First-principles data

Y₃Pd₄Ge₄ (yttrium palladium germanide) [#71] by r²SCAN -> 4p-projected electron count per Ge site in the occupied bands 3.0, mean energy of the filled germanium 4p states measured from the Fermi level -3.11 eV
KMoSbO₅ [#14] by r²SCAN -> 3p-projected electron count per K site in the occupied bands 6.0, occupied K 3p band center relative to the valence band maximum -11.25 eV, 4d-projected electron count per Mo site in the occupied bands 3.4, occupied Mo 4d band center relative to the valence band maximum -4.04 eV, 5s-projected electron count per Sb site in the occupied bands 1.5, occupied Sb 5s band center relative to the valence band maximum -5.47 eV
Ba₂Pd₆GaB (barium palladium gallium boride) [#166] by r²SCAN -> 4p-projected electron count per Ga site in the occupied bands 2.4, mean energy of the filled gallium 4p states measured from the Fermi level -2.68 eV, 2p-projected electron count per B site in the occupied bands 2.5, mean energy of the filled boron 2p states measured from the Fermi level -4.09 eV
Rb₂Sc₂US₆ (rubidium scandium uranium sulfide) [#12] by r²SCAN+rVV10 -> 4p-projected electron count per Rb site in the occupied bands 6.0, occupied Rb 4p band center relative to the valence band maximum -11.41 eV, 3d-projected electron count per Sc site in the occupied bands 1.6, 6d-projected electron count per U site in the occupied bands 2.4, 5f-projected electron count per U site in the occupied bands 2.9, occupied U 5f band center relative to the valence band maximum -0.74 eV
Tl₃CaCu₂F₉ (thallium calcium copper fluoride) [#5] by r²SCAN+U -> 2p-projected electron count per F site in the occupied bands 5.7, occupied F 2p band center relative to the valence band maximum -2.79 eV
Ag₂MgTeS₄ [#74] by r²SCAN -> 4d-projected electron count per Ag site in the occupied bands 9.8, mean energy of the filled silver 4d states measured from the Fermi level -3.51 eV, 5s-projected electron count per Te site in the occupied bands 2.0, mean energy of the filled tellurium 5s states measured from the Fermi level -11.94 eV, 5p-projected electron count per Te site in the occupied bands 3.1, 3p-projected electron count per S site in the occupied bands 4.9
Hf₄CoCuAs₂ (hafnium cobalt copper arsenide) [#6] by r²SCAN -> 4s-projected electron count per As site in the occupied bands 1.5, mean energy of the filled arsenic 4s states measured from the Fermi level -12.40 eV, 4p-projected electron count per As site in the occupied bands 3.8, mean energy of the filled arsenic 4p states measured from the Fermi level -4.50 eV
La-Pt-Sn compound La₂PtSn₃ [#25] by r²SCAN -> 5s-projected electron count per Sn site in the occupied bands 1.3, mean energy of the filled tin 5s states measured from the Fermi level -7.93 eV, 5p-projected electron count per Sn site in the occupied bands 2.8, mean energy of the filled tin 5p states measured from the Fermi level -2.85 eV
Sc₆SbP₂Se₃ [#12] by r²SCAN -> 3d-projected electron count per Sc site in the occupied bands 1.9, mean energy of the filled scandium 3d states measured from the Fermi level -3.13 eV, 5s-projected electron count per Sb site in the occupied bands 1.5, mean energy of the filled antimony 5s states measured from the Fermi level -10.03 eV, 5p-projected electron count per Sb site in the occupied bands 4.0, mean energy of the filled antimony 5p states measured from the Fermi level -3.00 eV
RbSrMnBr₅ (rubidium strontium manganese bromide) [#15] by r²SCAN+U+rVV10 -> 4p-projected electron count per Rb site in the occupied bands 6.0, occupied Rb 4p band center relative to the valence band maximum -9.20 eV, 3d-projected electron count per Mn site in the occupied bands 5.2, occupied Mn 3d band center relative to the valence band maximum -2.79 eV, 4p-projected electron count per Br site in the occupied bands 5.7, occupied Br 4p band center relative to the valence band maximum -1.26 eV
C₅H₄O₂S₃ [#14] by r²SCAN+rVV10 -> 3p-projected electron count per S site in the occupied bands 3.9, occupied S 3p band center relative to the valence band maximum -3.64 eV
La-Ag-Ga compound La₂Ag₅Ga₃ [#72] by r²SCAN -> 5d-projected electron count per La site in the occupied bands 2.1, mean energy of the filled lanthanum 5d states measured from the Fermi level -2.09 eV, 4f-projected electron count per La site in the occupied bands 0.1, mean energy of the filled lanthanum 4f states measured from the Fermi level -1.56 eV, 4d-projected electron count per Ag site in the occupied bands 9.7, mean energy of the filled silver 4d states measured from the Fermi level -5.11 eV
Fe₂HfSb (iron hafnium antimonide) [#194] by r²SCAN -> 3d-projected electron count per Fe site in the occupied bands 6.9, mean energy of the filled iron 3d states measured from the Fermi level -2.13 eV, 5d-projected electron count per Hf site in the occupied bands 3.2, mean energy of the filled hafnium 5d states measured from the Fermi level -2.31 eV, 5s-projected electron count per Sb site in the occupied bands 1.5, mean energy of the filled antimony 5s states measured from the Fermi level -10.68 eV
Mn-Rh-Cu-Al compound MnRh₄CuAl₂ [#123] by r²SCAN -> 3d-projected electron count per Mn site in the occupied bands 5.5, mean energy of the filled manganese 3d states measured from the Fermi level -2.87 eV, 4d-projected electron count per Rh site in the occupied bands 8.5, mean energy of the filled rhodium 4d states measured from the Fermi level -2.66 eV, 3d-projected electron count per Cu site in the occupied bands 9.7, mean energy of the filled copper 3d states measured from the Fermi level -2.37 eV
Mg-Pt-Zn compound MgPtZn [#63] by r²SCAN -> 5d-projected electron count per Pt site in the occupied bands 9.5, mean energy of the filled platinum 5d states measured from the Fermi level -3.35 eV, 3d-projected electron count per Zn site in the occupied bands 10, mean energy of the filled zinc 3d states measured from the Fermi level -7.59 eV
LiPbNpO₅ (lithium lead neptunium oxide) [#15] by r²SCAN -> 5f-projected electron count per Np site in the occupied bands 3.5, occupied Np 5f band center relative to the valence band maximum -1.98 eV, 2p-projected electron count per O site in the occupied bands 4.6, occupied O 2p band center relative to the valence band maximum -2.15 eV
Sc₈PSe₃S₄ [#166] by r²SCAN -> 3d-projected electron count per Sc site in the occupied bands 2.0, mean energy of the filled scandium 3d states measured from the Fermi level -3.44 eV, 3p-projected electron count per P site in the occupied bands 4.1, mean energy of the filled phosphorus 3p states measured from the Fermi level -3.72 eV, 4p-projected electron count per Se site in the occupied bands 4.8, mean energy of the filled selenium 4p states measured from the Fermi level -4.92 eV
La-Cu-Ag compound La₂CuAg [#38] by r²SCAN -> 5d-projected electron count per La site in the occupied bands 2.3, mean energy of the filled lanthanum 5d states measured from the Fermi level -1.57 eV, 4f-projected electron count per La site in the occupied bands 0.1, mean energy of the filled lanthanum 4f states measured from the Fermi level -1.49 eV, 3d-projected electron count per Cu site in the occupied bands 9.7, mean energy of the filled copper 3d states measured from the Fermi level -3.04 eV
C₁₄H₁₂N₄O₃S [#4] by r²SCAN+rVV10 -> 2p-projected electron count per C site in the occupied bands 2.7, occupied C 2p band center relative to the valence band maximum -4.84 eV, 1s-projected electron count per H site in the occupied bands 0.7, occupied H 1s band center relative to the valence band maximum -5.69 eV, 2p-projected electron count per O site in the occupied bands 4.5, occupied O 2p band center relative to the valence band maximum -3.59 eV
Ta₃SiS₆ [#193] by r²SCAN -> 5d-projected electron count per Ta site in the occupied bands 4.0, 3p-projected electron count per Si site in the occupied bands 1.9, 3p-projected electron count per S site in the occupied bands 4.4, mean energy of the filled sulfur 3p states measured from the Fermi level -4.11 eV
CsUF5 [Imma] by r²SCAN+U -> 5p-projected electron count per Cs site in the occupied bands 6.0, occupied Cs 5p band center relative to the valence band maximum -7.71 eV, 6d-projected electron count per U site in the occupied bands 1.1, occupied U 6d band center relative to the valence band maximum -5.61 eV, 5f-projected electron count per U site in the occupied bands 2.7, occupied U 5f band center relative to the valence band maximum -1.19 eV
Ba₂Cm(BO₃)₂Cl [#11] by r²SCAN -> 5p-projected electron count per Ba site in the occupied bands 5.9, occupied Ba 5p band center relative to the valence band maximum -11.72 eV, Cm 6d electron count per atom (filled states) 1.2, centroid of the occupied Cm 6d PDOS (VBM set to zero) -4.04 eV, Cm 5f electron count per atom (filled states) 7.1, centroid of the occupied Cm 5f PDOS (VBM set to zero) -0.85 eV
La2NiAgC [P4/mmm] by r²SCAN -> 4d-projected electron count per Ag site in the occupied bands 9.7, mean energy of the filled silver 4d states measured from the Fermi level -5.36 eV, 2p-projected electron count per C site in the occupied bands 3.3, mean energy of the filled carbon 2p states measured from the Fermi level -3.16 eV
BaSrPtAg [F-43m] by r²SCAN -> 5p-projected electron count per Ba site in the occupied bands 6.0, mean energy of the filled barium 5p states measured from the Fermi level -13.89 eV, 5d-projected electron count per Pt site in the occupied bands 9.5, mean energy of the filled platinum 5d states measured from the Fermi level -2.59 eV, 4d-projected electron count per Ag site in the occupied bands 9.9, mean energy of the filled silver 4d states measured from the Fermi level -5.19 eV